Computed values

Task: estimate the diffusion Monte Carlo on cohesion (with LDA's fixed nodes, against r²SCAN) result for Mg₂Si₂As₃P in C2, No. 5.
Answer: correction by diffusion Monte Carlo to the cohesive energy -0.05 eV per atom